Zr7C2 (P63/mmc)
functional: r²SCAN
formation energy ΔEcp relative to the most competing phases: 41 meV/atom
cohesive energy per atom: 6.57 eV atom⁻¹
Fermi-level density of states: 0.54 per eV per atom

orthorhombic Nb2HgZn2Al2Si2 (#63)
functional: r²SCAN
formation energy ΔEcp relative to the most competing phases: 71 meV/atom
Fermi-level density of states: 0.23 per eV per atom

Li2Ni2Mo3O12 (P-1)
functional: r2SCAN+U
formation energy ΔEcp relative to the most competing phases: 13 meV/atom

tetragonal AgCuZnSnTe4 (#82)
functional: r²SCAN
formation energy ΔEcp relative to the most competing phases: 5 meV/atom

tetragonal LiTlSe (#129)
functional: r2SCAN+rVV10
remark: with spin-orbit coupling
formation energy ΔEcp relative to the most competing phases: 42 meV/atom

rhombohedral CdSn2As2 (#166)
functional: r2SCAN+rVV10
remark: with spin-orbit coupling
formation energy ΔEcp relative to the most competing phases: 43 meV/atom

monoclinic AlNbSe2I5 (#12)
functional: r2SCAN+rVV10
formation energy ΔEcp relative to the most competing phases: 15 meV/atom